Be3CdS3Se (space group R3m) by PBEsol => unit cell volume (hexagonal axes, Z = 3) 409.8 Å³
C1 K2 O3 (space group P2_1/c, No. 14) by r2SCAN => unit cell volume 372.0 Å³, number of formula units Z 4
V2Te (space group I4/mmm) by AM05 => cell volume V 93.26 Å³, number of formula units Z 2
Hf1 Mn4 Ni15 (space group P4/mmm, No. 123) by r2SCAN => cell volume 229.6 Å³, number of formula units Z 1
C17H15ClCuN2O2 (space group P-1, No. 2) by r2SCAN+rVV10 => unit cell volume 733.4 Å³, number of formula units Z 2, volume per atom 9.650 Å³
Cd1 F2 Mn1 O1 (space group Cc, No. 9) by r2SCAN+U => volume of the conventional unit cell (Z = 4) 264.8 Å³, volume per atom 13.24 Å³
Cl5 Cu1 Mg1 Rb2 (space group Cmc2_1, No. 36) by r2SCAN+rVV10 => unit cell volume (36 atoms) 936.7 Å³
In2BiTe (space group P4/mmm) by r2SCAN+SOC => cell volume 122.8 Å³, number of atoms in the cell 4
Cd1 Pb3 S2 Se2 (space group R3m, No. 160) by PET-OMat-S (machine-learned potential) => volume of the unit cell (hexagonal axes, 24 atoms) 644.1 Å³, volume per atom 26.84 Å³
Ba2 H6 Na1 Tc1 (space group Fm-3m, No. 225) by r2SCAN => unit cell volume 544.8 Å³, number of atoms in the cell 40
Pt2 S2 Se1 Te5 Zr2 (space group Cm, No. 8) by PBEsol => unit cell volume (24 atoms) 578.9 Å³, volume per atom 24.12 Å³
Al1 Ga1 P1 Sb1 (space group Pmm2, No. 25) by PBEsol => unit-cell volume 97.34 Å³, number of formula units Z 1
Mg1 S2 Se2 Ta2 (space group Pnnm, No. 58) by r2SCAN => unit cell volume (14 atoms) 270.5 Å³
Sr3Sc2Cu2O5Se2 (space group I4/mmm) by r2SCAN+D3(BJ) => unit-cell volume 441.0 Å³, number of atoms in the cell 28
Al2 Os1 (space group I4/mmm, No. 139) by AM05 => conventional cell volume 82.38 Å³, number of formula units Z 2
Co1 H1 O3 Sr2 (space group Immm, No. 71) by PBEsol => unit cell volume (Z = 2) 165.5 Å³, volume per atom 11.82 Å³
Hf1 P1 Rh1 (space group Pnma, No. 62) by HSEsol => unit-cell volume (Z = 4) 174.5 Å³, volume per atom 14.55 Å³
YLa3O (space group Pm-3m) by PBEsol => unit cell volume (5 atoms) 132.2 Å³
Br1 Cs1 O6 Pd1 (space group P312, No. 149) by r2SCAN => unit-cell volume 148.1 Å³, number of atoms in the cell 9
WO3 (space group Pm-3m) by MS-B86bl => volume of the conventional unit cell (4 atoms) 55.97 Å³
Pd2AgSn (space group P4/mmm) by optPBE-vdW (remark: doubtful: it relaxed to a cell whose proportions differ from the given one's by over 8%) => volume of the unit cell 70.32 Å³, number of atoms in the cell 4, volume per atom 17.58 Å³
LuSbO4 (space group I41/amd) by MACE-MPA-0+D3(BJ) (machine-learned potential) => volume of the unit cell 337.6 Å³, number of atoms in the cell 24
As1 In1 Se1 Sn1 (space group P3m1, No. 156) by r2SCAN+rVV10 => unit cell volume 118.5 Å³, number of formula units Z 1
Sc4NbGa3 (space group I4/mmm) by PBEsol => volume of the unit cell 296.0 Å³, number of atoms in the cell 16